Ba2CoAuN in P4/mmm, #123 was studied in DFT-LDA, where its unit-cell volume (Z = 1) equals 109.0 Å³ and its volume per atom equals 21.80 Å³.
PbZnBr2I2 in C2/m, #12 was studied in MACE-MPA-0+D3(BJ) (machine-learned potential), where its volume of the conventional unit cell equals 395.5 Å³ and its number of formula units Z equals 2.
Within PET-OMAD-S (machine-learned potential), Cd2Zn in I4/mmm is found to have a volume of the unit cell of 112.0 Å³ and a number of formula units Z of 2.
Within r²SCAN, Au2Al7N7 in P3m1, #156 is found to have a conventional cell volume of 183.7 Å³ and a number of formula units Z of 1.